Calculated properties

monoclinic Y6As5F in C2/m by r2SCAN => mean Bader charge (Y) 1.78 e, mean Bader charge (As) -1.95 e, mean Bader charge (F) -0.93 e